Simulation summary

| Crystal | Space group | Case | Theory | Remark | Result |
|---|---|---|---|---|---|
| Zr2ZnN | Cmcm | - | r²SCAN | metallic, and in good metals electrons carry most of the heat | electronic thermal conductivity by Wiedemann Franz at 300 K 9.8 W/(m K); bulk over shear modulus 1.61; longitudinal sound speed 6.28 km/s; transverse sound speed 3.66 km/s; mean sound speed 4.06 km/s; Debye temperature 483 K; minimum lattice thermal conductivity 1.2 W/(m K) |
| lead tin selenide (PbSn4Se5) | C2/m | under biaxial strain of +2.4% in the (001) plane | r²SCAN | - | longest distance from Pb to its first shell of neighbours 3.117 Å; strain normal to the (001) plane -1.609 % |
| Ca-Au-In compound Ca2AuIn8 | P4/mmm | - | r²SCAN | - | interband ε2 (3 eV) 8.5; interband ε2 (5 eV) 3.4 |
| amorphous Ti50Hf30La20 oxide | - | - | r²SCAN+rVV10 | a learned potential made the glass | mean Born charge (Hf) 5.21 e; mean Born charge (La) 4.43 e; mean Born charge (O) -2.57 e; mean Born charge (Ti) 4.89 e |
| Sc2GaGe | Amm2 | - | r²SCAN | - | net moment 0.00 μB/atom |
| CaAg2GeSi | I4mm | - | GGA-PBEsol | - | lowest optical phonon at the zone centre (negative if imaginary) 85.61 cm⁻¹; resistivity from phonons at 300 K (in the basal plane) 11.48 μΩ cm; resistivity from phonons at 300 K (along c) 7.030 μΩ cm; electron-phonon coupling constant λ 0.251; electrons' mean free path at 300 K 16.14 nm |
| cesium ytterbium chloride (Cs2YbCl4) | I4/mmm | - | r²SCAN+rVV10 and r²SCAN | - | electron Frohlich coupling 3.99; electron polaron binding 73 meV; electron polaron mass 1.1 m_e; hole Frohlich coupling 25.0; mean longitudinal polar phonon 17 meV |
| barium bismuth zirconium oxide (Ba2BiZrO6) | P-1 | - | r²SCAN | has imaginary modes | most imaginary phonon frequency -455 cm-1 |
| HfSiGe2O8 | Cmmm | - | HSE | - | calculated smallest direct gap 4.287 eV |
| cesium copper scandium selenide (CsCu2Sc3Se6) | C2/m | - | r²SCAN | - | r2SCAN gap without the coupling 0.85 eV |
| thallium mercury protactinium iodide (Tl2HgPaI6) | R3 | - | r²SCAN+rVV10 | - | sizes of spin moments (with spin-orbit coupling, Pa) 0.95 μB; net spin moment (with spin-orbit coupling) 0.94 μB per formula unit |
| Cr-Ni-Zn compound CrNi4Zn3 | P4/mmm | - | r²SCAN | - | states at the Fermi level 0.55 per eV per atom |